Pt3TiO8 (Pmc21), temperature: 300, grain: 50, mass of: Ti, mass: 195.0 / Boltzmann equation in PET-MAD, on a structure that the potential relaxed and DFT didn't, with Ti's mass set to 195 / mean LTC at 300 K and 50 nm grain size from BTE calculations with a machine-learned force field after changing the mass of one element: 7.49 W/(m K)